| compound | symmetry | case | theory | remark | result |
|---|---|---|---|---|---|
| NdAuGe | P63mc, No. 186 | - | DFT-r2SCAN | - | g(EF) 0.26 per eV per atom |
| TiSn2S6 | R-3, No. 148 | - | MACE-MPA-0 (machine-learned potential) | doubtful: it includes the strain energy of another functional's geometry | formation energy -0.62 eV atom⁻¹ |
| Hf3C2N | P-3m1, No. 164 | - | DFT-PBEsol | - | average volume per atom 12.0 Å³/atom |
| gallium niobate(110) | I41md, No. 109 | 4.6 Å thick film | r²SCAN+rVV10 | - | surface formation energy 1.13 J/m^2 |
| vacancy-ordered double perovskite cesium tin(IV) chloride | - | electrons | HSE06 + SOC | - | Seebeck coefficient α for a doping density of 1e+18/cm³ at 600 K -504 μV K⁻¹; Seebeck coefficient α for a doping density of 1e+19/cm³ at 600 K -308 μV K⁻¹; Seebeck coefficient α for a doping density of 1e+20/cm³ at 600 K -132 μV K⁻¹ |
| Sr2Eu2SbAsO | I4mm, No. 107 | - | DFT-HSE06 | - | theoretical Eg^dir 0.77 eV |
| Ca4GeN4 | P21/c, No. 14 | Ge-on-Ca antisite defect (GeCa), Wyck. 4e, frac. coords 0.42 0.24 0.46, defect's lowest-energy growth limit | r²SCAN with HSE06 band edges | - | formation energy at the VBM for charge state +2 -0.34 eV; formation energy at the VBM for charge state 0 3.02 eV |
| Sr11CaSb9 | Iba2, No. 45 | - | r²SCAN+rVV10 | - | n(Sb 5s) per atom summed over filled states 1.8; occupied Sb 5s band centre relative to EF -8.18 eV; n(Sb 5p) per atom summed over filled states 4.7; occupied Sb 5p band centre relative to EF -1.33 eV |